First-principles data

With B3PW91, we obtain for C14H8Se2 (P21/c) a theoretical bandgap of 3.59 eV.

Calculations on KBrCl2 (R-3m) (shear strain of +3% between the [1-100] and [0001] directions) with PBEsol0 yield a theoretical bandgap of 4.58 eV.